## LuSnO (P4/nmm)
r2SCAN meta-GGA results
cell volume V: 115.1 Å³
number of atoms in the cell: 6

## KZn4TlSb4 (I4)
r2SCAN meta-GGA results
cell volume V (Z = 2): 528.2 Å³